Calculated properties

Q: What does DFT (r2SCAN) give for HfTiZnN in Cmcm?
A: The unit cell volume (16 atoms) is 218.3 Å³ and the volume per atom is 13.64 Å³.

Q: What does hybrid DFT (HSE06) give for ScAl3N4 in I-42m?
A: The unit cell volume is 181.1 Å³ and the number of formula units Z is 2.

Task: estimate the DFT (r2SCAN) result for Ca3PdSn5 in P-62m.
Answer: conventional cell volume (Z = 1) 234.9 Å³ and volume per atom 26.10 Å³

Task: estimate the DFT-PBEsol result for Ru2GeSi in P21.
Answer: unit cell volume (8 atoms) 108.0 Å³

Task: estimate the r2SCAN+rVV10 result for TaNb2VSe8 in R3m.
Answer: unit-cell volume (hexagonal axes) 790.2 Å³, number of atoms in the cell 36 and volume per atom 21.95 Å³

Task: estimate the DFT (r2SCAN) result for YTaO4 in P4/nbm.
Answer: unit-cell volume (12 atoms) 145.5 Å³ and volume per atom 12.12 Å³

Task: estimate the DFT (r2SCAN) result for Hf8ON2 in C2/m.
Answer: volume of the unit cell (22 atoms) 368.3 Å³

Task: estimate the DFT-PBEsol result for PbMg2HgTe4 in P2/m.
Answer: volume of the conventional unit cell 226.0 Å³ and number of atoms in the cell 8

Q: What does DFT-PBEsol give for TlGaTe2 in R-3m?
A: The unit cell volume (hexagonal axes) is 336.3 Å³ and the number of atoms in the cell is 12.

Task: estimate the DFT (LDA) result for TiAgIn in P63/mmc.
Answer: volume of the unit cell 105.2 Å³ and number of atoms in the cell 6

Task: estimate the DFT-PBE result for GaAlSeO6 in P-421m.
Answer: conventional cell volume 173.6 Å³, number of formula units Z 2 and volume per atom 9.647 Å³

Task: estimate the DFT (LDA) result for 2H-WS2.
Answer: unit cell volume 102.5 Å³ and number of formula units Z 2

Q: What does DFT-PBEsol give for In4AlN3As2 in Cm?
A: The unit-cell volume (20 atoms) is 367.2 Å³.

Q: What does SevenNet-l3i5 (machine-learned potential) give for NaInSe2 in R-3m?
A: The volume of the conventional unit cell (hexagonal axes, Z = 3) is 297.4 Å³.

Q: What does hybrid DFT (HSE06) give for Sc2NiBi in Amm2?
A: The unit cell volume is 168.3 Å³, the number of atoms in the cell is 8 and the volume per atom is 21.04 Å³.

Q: What does MACE-MPA-0 (machine-learned potential) give for NiSc2SnO6 in P-6m2?
A: The volume of the unit cell is 124.3 Å³, the number of atoms in the cell is 10 and the volume per atom is 12.43 Å³.